Crystal	Space group	Theory	Result
Mn2 O15 Pb5 Ti3	Pmm2, No. 25	PBE+U	cell volume V 337.2 Å³; number of atoms in the cell 25; volume per atom 13.49 Å³
La1 S4 V1	P-1, No. 2	r2SCAN+rVV10	unit cell volume (Z = 4) 484.1 Å³
orthorhombic perovskite RbNbO3	-	PET-OMat-S (machine-learned potential)	cell volume 147.0 Å³; number of formula units Z 2; volume per atom 14.70 Å³
O6 Sn2 Ti1 Zr1	P4mm, No. 99	GGA-PBE	unit-cell volume 142.8 Å³; number of formula units Z 1
Mg1 N2 Ta1	P4/mmm, No. 123	GGA-PBEsol	volume of the conventional unit cell 40.29 Å³; number of formula units Z 1
ThTe2	Pnma	r2SCAN+SOC	unit cell volume (Z = 4) 384.1 Å³
C2 Na1 O2 Zr3	R-3m, No. 166	r²SCAN	volume of the conventional unit cell (hexagonal axes) 305.8 Å³; number of formula units Z 3
Li2 Mg1 S6 Y3	C2/m, No. 12	r²SCAN	volume of the conventional unit cell (24 atoms) 477.3 Å³